{"formula": "ReTi4Sc3N8", "sg": "Cm, monoclinic", "xc": "DFT-r2SCAN", "remark": "with spin-orbit coupling", "energy above competing phases [meV/atom]": 51}
{"formula": "MnCo2MgO6", "sg": "R3, rhombohedral", "xc": "r²SCAN+U", "energy above competing phases [meV/atom]": 52}
{"formula": "bismuth scandate", "sg": "R3c, rhombohedral", "xc": "DFT-r2SCAN", "remark": "with spin-orbit coupling", "energy above competing phases [meV/atom]": 33}
{"formula": "TaZr3O3NS4", "sg": "P21, monoclinic", "xc": "DFT-r2SCAN", "energy above competing phases [meV/atom]": 40}
{"formula": "GaZrSi2", "sg": "Pmma, orthorhombic", "xc": "DFT-r2SCAN", "energy above competing phases [meV/atom]": 35, "states at Fermi level [per eV per atom]": 0.24}
{"formula": "IrTi11O24", "sg": "C2, monoclinic", "xc": "r²SCAN+U", "energy above competing phases [meV/atom]": 46}
{"formula": "PdCu3O4", "sg": "Fmmm, orthorhombic", "xc": "r²SCAN+U", "energy above competing phases [meV/atom]": 8}
{"formula": "ScW3Re", "sg": "R3m", "xc": "DFT-r2SCAN", "remark": "with spin-orbit coupling", "energy above competing phases [meV/atom]": 122}
{"formula": "IrNi40CuTe32", "sg": "Pm, monoclinic", "xc": "DFT-r2SCAN", "energy above competing phases [meV/atom]": 18, "states at Fermi level [per eV per atom]": 0.60}